According to r2SCAN+rVV10, C₆H₆CdN₄O₄ (P1̄) has a layer electron affinity of 3.43 eV, a layer thickness between outermost nuclei of 5.61 Å, a layer spacing in the crystal of 6.13 Å and a shortest contact between layers of 1.70 Å. According to r2SCAN+rVV10, C₅H₆O₆U (P2₁/c) has a layer electron affinity of 4.72 eV, a layer thickness between outermost nuclei of 4.01 Å, a layer spacing in the crystal of 4.45 Å and a shortest contact between layers of 2.28 Å.